Simulation summary

NaZnHgGaO$_4$ in I$\bar{4}$ | PBEsol | bulk modulus: 94 GPa
La$_2$AuAl$_3$ in P6$_3$/mmc | r2SCAN | bulk modulus: 80 GPa
ScFeRu4Ga2 in P4/mmm | r2SCAN | bulk modulus: 208 GPa
NbFe$_2$ in Fd$\bar{3}$m | r2SCAN | bulk modulus: 178 GPa
HgGe$_2$S$_2$ in R$\bar{3}$m | PBEsol | bulk modulus: 26 GPa
Ag$_6$ZnAl in P$\bar{6}$m2 | r2SCAN | bulk modulus: 107 GPa
C$_{14}$H$_8$N$_6$Ni$_2$ in C2/c | r²SCAN+rVV10 | bulk modulus: 25 GPa
Ag$_5$PdF$_8$ in I$\bar{4}$ | r2SCAN | bulk modulus: 67 GPa
SmPtAl in Pnma | r2SCAN | bulk modulus: 115 GPa
Ni$_2$In$_2$GaSnO$_8$ in Cm | r2SCAN | bulk modulus: 164 GPa
Ba4Pd2O in I4/mmm | r2SCAN | bulk modulus: 36 GPa
AgSn2As3 in Cc | r²SCAN+rVV10 | bulk modulus: 59 GPa
Ti$_2$RhPtAl$_2$ in P$\bar{6}$m2 | PBEsol | bulk modulus: 173 GPa
La$_2$Ag$_6$Zn in P$\bar{3}$m1 | r2SCAN | bulk modulus: 73 GPa
Cs$_3$MnBr$_5$ in I4/mcm | r²SCAN+U+rVV10 | bulk modulus: 14 GPa
Pd$_2$InSi in Pmmn | r2SCAN | bulk modulus: 119 GPa